compound; symmetry; theory; computed smallest direct band-gap energy Eg,dir [eV]; computed fundamental gap including spin–orbit effects [eV]
Li₂C₅O₅·2H₂O; C2/c; HSE06 hybrid DFT; 2.46; 2.43
C₁₁H₁₄N₄O₅; P1̄; HSE06 hybrid DFT; 4.39; 4.33